Calculated properties

CuSc$_{2}$Si$_{3}$ [No. 69] / DFT-r2SCAN / conventional cell volume (Z = 8) 788.6 Å³ / volume per atom 16.43 Å³
MoMn3Te4 [P-43m] / MACE-MPA-0 (machine-learned potential) / cell volume V 220.7 Å³ / number of formula units Z 1 / volume per atom 27.58 Å³
GaInP$_{2}$ [No. 8] / PET-MAD-S 1.6 (machine-learned potential) / cell volume V 548.6 Å³ / number of atoms in the cell 24
Mg2PdAg [P4/mmm] / DFT-r2SCAN / unit cell volume 67.33 Å³ / number of atoms in the cell 4
Ag$_{5}$O$_{6}$Pb$_{2}$ [No. 162] / SevenNet-0 (machine-learned potential) / cell volume V (13 atoms) 207.6 Å³
Ir$_{3}$La$_{2}$Ni [No. 166] / SevenNet-l3i5 (machine-learned potential) / unit-cell volume (hexagonal axes) 336.7 Å³ / number of formula units Z 3 / volume per atom 18.71 Å³
N$_{3}$NbSr$_{2}$ [No. 15] / DFT-r2SCAN / volume of the unit cell (Z = 4) 419.8 Å³
GeIn$_{4}$O$_{14}$Si$_{3}$ [No. 1] / r2SCAN+D3(BJ) / volume of the conventional unit cell (22 atoms) 264.4 Å³
As$_{2}$Ga$_{3}$P [No. 44] / DFT-PBE / cell volume V 275.2 Å³ / number of atoms in the cell 12
AgCuN$_{2}$Ti$_{4}$Zr$_{2}$ [No. 139] / vdW-DF3-opt2 / volume of the unit cell (20 atoms) 297.6 Å³ / volume per atom 14.88 Å³
NbO$_{2}$Sr [No. 139] / DFT-r2SCAN / unit cell volume 2432 Å³ / number of formula units Z 40
HgSe$_{2}$Zn [No. 156] / LAK / cell volume 109.6 Å³ / number of atoms in the cell 4
C$_{2}$Er$_{2}$LaN [No. 164] / DFT-HSE06 / cell volume (6 atoms) 100.7 Å³
SrNb6O16 [Cm] / DFT-HSE06 / conventional cell volume (46 atoms) 595.2 Å³
As$_{2}$S$_{2}$Sc$_{2}$Zr [No. 47] / DFT-PBEsol / unit cell volume 144.4 Å³ / number of formula units Z 1 / volume per atom 20.62 Å³
NbS$_{5}$Y$_{2}$ [No. 166] / r2SCAN+rVV10 / unit-cell volume (hexagonal axes) 600.5 Å³ / number of atoms in the cell 24
SnZrGe2 [P-4m2] / DFT-PBE / unit cell volume 120.2 Å³ / number of atoms in the cell 4
GeSb2Te4 [R3m] / r2SCAN+rVV10 / unit cell volume (hexagonal axes, 21 atoms) 654.7 Å³ / volume per atom 31.17 Å³
Sc2SbTe [R-3m] / DFT-r2SCAN / volume of the conventional unit cell (hexagonal axes, Z = 3) 306.5 Å³
RuTaTi$_{2}$ [No. 123] / r2SCAN+rVV10 / unit-cell volume (Z = 1) 63.48 Å³
MgO$_{6}$OsRh [No. 102] / DFT-r2SCAN / unit cell volume (Z = 2) 190.4 Å³
AgSb4Se7 [P-3m1] / r2SCAN+rVV10 / volume of the conventional unit cell (Z = 1) 309.7 Å³
BST50 [No. 123] / PET-OMat-S (machine-learned potential) / unit cell volume (10 atoms) 126.9 Å³
Ni$_{4}$P$_{2}$Zr [No. 136] / r2SCAN+rVV10 / cell volume V 167.2 Å³ / number of atoms in the cell 14 / volume per atom 11.94 Å³